DFT results

PbSe2O5 (lead diselenite) [C2/c] by r²SCAN+rVV10 → net spin moment 0.00 μ_B/atom
P2-NaCoO2 [P63/mmc] by r²SCANh → net spin moment 0.00 μ_B/atom
Ba2 La2 Ni1 O12 Te2 [R-3] by r²SCAN+U → net spin moment 0.00 μ_B/atom
TaV2Ru3 [P4/mmm] by r2SCAN → net spin moment 0.00 μ_B/atom
C4H2CuN2O2 [C2/c] by r²SCAN+rVV10 → net spin moment 0.00 μ_B/atom
B4 Nb1 Sc2 [Imm2] by r²SCAN+rVV10 → net spin moment 0.00 μ_B/atom
K4 Np3 O12 Sr1 [Im-3m] by r2SCAN → net spin moment 0.00 μ_B/atom
magnesium aluminate spinel [Fd-3m] by r²SCAN+U → net spin moment 0.00 μ_B/atom
Au1 Ni1 [R-3m] by WC → net spin moment 0.21 μ_B/atom
Bi1 S2 Sc4 [Cmcm] by r2SCAN → net spin moment 0.00 μ_B/atom
Cd1 Ge1 In2 N4 [I-4] by r²SCAN+rVV10 → net spin moment 0.00 μ_B/atom
Ag8 Ga7 O16 Ti1 [R-3m] by HSE06 → net spin moment 0.03 μ_B/atom
Br8 Cs1 H2 U1 [P-1] by r²SCAN+rVV10 → net spin moment 0.00 μ_B/atom
Eu3B8O16 [P-1] by r2SCAN → net spin moment 0.70 μ_B/atom
Cu1 Ti1 W1, (100)-cut slab, about 8 Å thick (on the ordered crystal's own axes), with Ag for the outermost Cu by N12 → net spin moment 0.01 μ_B/atom
Cr2 Fe1 Ir6 [Fmmm] by r2SCAN → net spin moment 0.00 μ_B/atom